crystal; space group; case; method; E_ads(H) (MLIP relaxation and energy) [eV]; E_ads(O) (MLIP relaxation and energy) [eV]; ΔE_ads(H*) − ΔE_ads(O*) (MLFF energies, MLFF-optimised structures) [eV]
Ni2BiSb; P-6m2; (10-10) surface; learned potential, on a structure that it relaxed and DFT didn't; -0.28; 1.37; -1.65